Mg₆NiPtPd₄ (I4/mmm, #139) by PBEsol -> unit cell volume (24 atoms) 364.3 Å³
CaIn₂O₄ (P2₁/m, #11) by r²SCAN -> unit cell volume (Z = 2) 197.6 Å³
Zr₂TaVN₂ (P4mm, #99) by PET-OMat-S (machine-learned potential) -> unit cell volume (6 atoms) 82.14 Å³
Ir₃NiSi₂ (P4̄m2, #115) by PBEsol -> unit cell volume (6 atoms) 84.64 Å³, volume per atom 14.11 Å³
Ta₅RhPt₄ (P4/mmm, #123) by r²SCAN -> unit cell volume 160.2 Å³, number of formula units Z 1, volume per atom 16.02 Å³
ZnRh₂SnO₆ (R3, #146) by r2SCAN+rVV10 -> unit cell volume (hexagonal axes) 326.7 Å³, number of atoms in the cell 30, volume per atom 10.89 Å³
Li₂GeO₃ (C2/c, #15) by r²SCAN -> unit cell volume (48 atoms) 401.8 Å³
V₂MnGa (Ama2, #40) by PBEsol -> unit cell volume 197.0 Å³, number of atoms in the cell 16
La₇Co₃ (P6₃mc, #186) by r²SCAN -> unit cell volume (Z = 2) 545.0 Å³, volume per atom 27.25 Å³
Ni₇B₃ (P6₃mc, #186) by PBE -> unit cell volume (20 atoms) 184.6 Å³
1T-RhTe₂ (P3̄m1, #164) by PBE -> unit cell volume (Z = 1) 74.21 Å³, volume per atom 24.74 Å³
Y₂LuScTa₄O₁₆ (C2, #5) by MACE-MPA-0 (machine-learned potential) -> unit cell volume 583.7 Å³, number of atoms in the cell 48
HfV₂O₄ (Imma, #74) by MACE-MPA-0 (machine-learned potential) -> unit cell volume (Z = 4) 304.2 Å³, volume per atom 10.86 Å³
Ga₂Al₄O₉ (C2/m, #12) by r²SCAN -> unit cell volume (Z = 4) 580.8 Å³, volume per atom 9.680 Å³
CaLu₃Ni₂Ge₆ (P6/mmm, #191) by r²SCAN -> unit cell volume 229.4 Å³, number of formula units Z 1, volume per atom 19.12 Å³
TaFeSi (Pnma, #62) by r²SCAN -> unit cell volume (Z = 4) 157.9 Å³
WGeSiO6 (P2) by PET-OMat-S (machine-learned potential) -> unit cell volume (Z = 1) 151.0 Å³
CaC2-type KO₂ by MS2 -> unit cell volume (Z = 2) 105.9 Å³
CaMg₂Ag₃ (P4/mmm, #123) by r²SCAN -> unit cell volume 122.0 Å³, number of atoms in the cell 6, volume per atom 20.33 Å³
Ag5Ga2 (C2/c) by r²SCAN -> unit cell volume (28 atoms) 473.8 Å³, volume per atom 16.92 Å³
LiBa₂PtO₆ (P4/mmm, #123) by PBEsol -> unit cell volume 130.2 Å³, number of atoms in the cell 10
BaAlOsO₆ (P312, #149) by r²SCAN -> unit cell volume (9 atoms) 127.4 Å³, volume per atom 14.15 Å³
InSbSe3 (R3m) by PBE+D3(BJ) -> unit cell volume (hexagonal axes) 385.3 Å³, number of formula units Z 3, volume per atom 25.69 Å³
CaHfIrAl (F4̄3m, #216) by r²SCAN -> unit cell volume 285.5 Å³, number of formula units Z 4